Calculated properties

* trigonal Ba$_{2}$Mg$_{12}$Ga$_{7}$ (P$\bar{3}$, no. 147): r2SCAN shear modulus 12.2 GPa, Young's modulus 33.4 GPa, Poisson ratio 0.37, density 3.58 g/cm³, hydrostatic bulk modulus 42.9 GPa, universal anisotropy index 13
* tetragonal Rh$_{2}$ZrSn (I4/mmm, no. 139): r2SCAN shear modulus 67.5 GPa, Young's modulus 181 GPa, Poisson ratio 0.34, density 10.2 g/cm³, hydrostatic bulk modulus 188 GPa, universal anisotropy index 0.72
* tetragonal Hf$_{2}$NiRuSb$_{2}$ (I$\bar{4}$2d, no. 122): r2SCAN shear modulus 76.4 GPa, Young's modulus 196 GPa, Poisson ratio 0.28, density 10.7 g/cm³, hydrostatic bulk modulus 148 GPa, universal anisotropy index 0.00
* hexagonal MnPtAl (P$\bar{6}$2m, no. 189): r2SCAN shear modulus 50 GPa, Young's modulus 133 GPa
* tetragonal Th$_{3}$Al$_{2}$C$_{2}$ (I4/mmm, no. 139): r2SCAN shear modulus 65 GPa, Young's modulus 161 GPa
* tetragonal Cd$_{3}$SnP$_{2}$Se$_{2}$ (P$\bar{4}$m2, no. 115): r2SCAN shear modulus 21 GPa, Young's modulus 57 GPa
* rhombohedral Mg$_{2}$B (R3m, no. 160): r2SCAN shear modulus 42.7 GPa, Young's modulus 106 GPa, Poisson ratio 0.24, density 2.08 g/cm³, hydrostatic bulk modulus 65.7 GPa, universal anisotropy index 2.5
* tetragonal La$_{6}$Mg$_{2}$CoIr (I4/m, no. 87): r2SCAN shear modulus 10.9 GPa, Young's modulus 30.1 GPa, Poisson ratio 0.38, density 5.63 g/cm³, hydrostatic bulk modulus 41.3 GPa
* triclinic Pd$_{5}$Ag$_{2}$Au$_{2}$ (P$\bar{1}$, no. 2): r2SCAN shear modulus 46.3 GPa, Young's modulus 126 GPa, Poisson ratio 0.37, density 13.2 g/cm³, hydrostatic bulk modulus 157 GPa, universal anisotropy index 1.4
* tetragonal Ti$_{3}$In (I4/mmm, no. 139): r2SCAN shear modulus 59 GPa
* LaMo2O6 (C2/m): r²SCAN+U shear modulus 62 GPa, Young's modulus 166 GPa
* trigonal Ni$_{3}$FeSe$_{4}$ (P$\bar{3}$m1, no. 164): r2SCAN shear modulus 41 GPa, Young's modulus 107 GPa
* Co2Al3 (P-3m1): r2SCAN shear modulus 89 GPa, Young's modulus 217 GPa
* triclinic RbSn$_{30}$MoSe$_{32}$ (P1, no. 1): r²SCAN+rVV10 shear modulus 17 GPa, Young's modulus 42 GPa
* tetragonal Be$_{2}$SnSiP$_{4}$ (P$\bar{4}$m2, no. 115): r2SCAN shear modulus 64 GPa, Young's modulus 155 GPa
* tetragonal TaRh$_{3}$Al$_{2}$ (P4/mmm, no. 123): r2SCAN shear modulus 124 GPa, Young's modulus 316 GPa, Poisson ratio 0.27, density 10.8 g/cm³, hydrostatic bulk modulus 232 GPa, universal anisotropy index 0.09
* ScNi4Cu2 (I4/mmm): r2SCAN shear modulus 54.8 GPa, Young's modulus 148 GPa, Poisson ratio 0.35, density 7.92 g/cm³, hydrostatic bulk modulus 170 GPa, universal anisotropy index 0.65
* rhombohedral Sc$_{4}$NiRh$_{2}$Pt (R$\bar{3}$m, no. 166): r2SCAN shear modulus 47.2 GPa, Young's modulus 127 GPa, Poisson ratio 0.35, density 7.97 g/cm³, hydrostatic bulk modulus 140 GPa, universal anisotropy index 0.35
* VCr2B6 (P6/mmm): r2SCAN shear modulus 221 GPa, Young's modulus 512 GPa, Poisson ratio 0.16, density 5.20 g/cm³, hydrostatic bulk modulus 245 GPa, universal anisotropy index 0.27
* hexagonal ScRh$_{6}$SiAs$_{3}$ (P$\bar{6}$m2, no. 187): r2SCAN shear modulus 69.6 GPa, Young's modulus 188 GPa, Poisson ratio 0.35, density 9.29 g/cm³, hydrostatic bulk modulus 207 GPa, universal anisotropy index 0.16
* monoclinic lithium hexafluoroaluminate (C2/m, no. 12): r2SCAN shear modulus 36 GPa, Young's modulus 86 GPa
* tetragonal Y$_{2}$ScRh$_{3}$ (P4/mmm, no. 123): r2SCAN shear modulus 40.2 GPa, Young's modulus 109 GPa, Poisson ratio 0.36, density 7.83 g/cm³, hydrostatic bulk modulus 126 GPa, universal anisotropy index 0.09
* tetragonal Mn$_{4}$NiSiB$_{2}$ (I4/mcm, no. 140): r2SCAN shear modulus 110 GPa, Young's modulus 267 GPa
* orthorhombic Zr$_{3}$Ir$_{2}$PdZnAl$_{2}$ (Amm2, no. 38): r2SCAN shear modulus 58.8 GPa, Young's modulus 158 GPa, Poisson ratio 0.34, density 9.44 g/cm³, hydrostatic bulk modulus 162 GPa, universal anisotropy index 1.7